Computed values

r²SCAN run on monoclinic Ga4Zn2Ca (C2/m) finished: mean Bader charge on calcium atoms = 1.36 e, mean Bader charge on zinc atoms = -0.08 e, mean Bader charge on gallium atoms = -0.30 e